First-principles data

formula & symmetry & system & method & result \\
\hline
MgHg$_{2}$Se$_{2}$S & Cmc2$_{1}$, #36 & - & r²SCAN+rVV10 & energy above hull 85 meV/atom; cohesive energy 2.61 eV/atom; density 6.38 g/cm³; formation energy with spin-orbit coupling -0.658 eV/atom \\
NdGaTe$_{2}$ & R$\bar{3}$m, #166 & temperature: 300 & r²SCAN+rVV10 & share of the heat-carrying phonons' scattering that is by four-phonon collisions at 300 K by the Boltzmann equation in r2SCAN 21.0 %; free path beyond which half of the heat is carried at 300 K by the Boltzmann equation in r2SCAN 11.4 nm \\